1. AlB2-type ScB<sub>2</sub> (space group P6/mmm): PET-OMAD-S (machine-learned potential) unit cell volume 29.48 Å³, number of atoms in the cell 3
2. Ba3 Ge1 Ni1 O4 Sc1 (space group P4/nmm): r2SCAN+rVV10 unit cell volume (20 atoms) 368.8 Å³